First-principles data

Compound, Symmetry, Theory, Cell volume (6 atoms) [Å³]
trigonal CaScCu2Ge2, "P-3m1, No. 164", LAK, 112.5